{"compound": "BaNb2O3(PO4)2", "space_group": "R-3c, rhombohedral", "method": "DFT-HSE06", "volume of the unit cell (hexagonal axes, 96 atoms) [Å³]": 1353}
{"compound": "Sc2BiO4I", "space_group": "P4/mmm, tetragonal", "method": "MACE-MPA-0 (machine-learned potential)", "volume of the conventional unit cell [Å³]": 153.9, "number of formula units Z": 1, "volume per atom [Å³]": 19.24}
{"compound": "B11 TiAg", "space_group": "P4/nmm", "method": "DFT-PBEsol", "unit cell volume (Z = 2) [Å³]": 66.32}
{"compound": "ZnFeO2", "space_group": "P-4m2, tetragonal", "method": "r2SCAN+U", "unit-cell volume [Å³]": 48.48, "number of formula units Z": 1}